DFT results

formula; space group; method; remark; result
orthorhombic Sc3PdO; Cmcm; r2SCAN; -; "unit cell volume 330.6 Å³; number of formula units Z 4"
hexagonal ordered Hg3P0.5As0.5; P-6m2; PBE+D3(BJ); -; "unit cell volume (8 atoms) 178.0 Å³; volume per atom 22.25 Å³"
A15 Nb3Au; -; PET-OMat-S (machine-learned potential); -; "unit cell volume (8 atoms) 144.1 Å³; volume per atom 18.02 Å³"
monoclinic LiBa2ReN4; P21/m; r2SCAN; -; "unit cell volume 276.5 Å³; number of atoms in the cell 16"
cubic WO3; I23; r2SCAN; -; unit cell volume (32 atoms) 428.5 Å³
tetragonal BaFe2P4; I4/mmm; r2SCAN; -; "unit cell volume (14 atoms) 249.2 Å³; volume per atom 17.80 Å³"
Mg3HgTe4; P-43m; WC; -; "unit cell volume 270.6 Å³; number of atoms in the cell 8"
tetragonal WMn2Ga; P4/mmm; r2SCAN; doubtful; "unit cell volume 57.23 Å³; number of atoms in the cell 4"
trigonal Ag2Cu4Pt3Sn3; P3m1; PBEsol; -; "unit cell volume 190.2 Å³; number of formula units Z 1"
KIrTe2; P-3m1; PBEsol; -; "unit cell volume (4 atoms) 110.5 Å³; volume per atom 27.62 Å³"
cubic BN; -; HSE06+D3; -; "unit cell volume 45.92 Å³; number of atoms in the cell 8"
monoclinic La2BiS5; P21/c; r2SCAN+rVV10; -; "unit cell volume 814.7 Å³; number of formula units Z 4; volume per atom 25.46 Å³"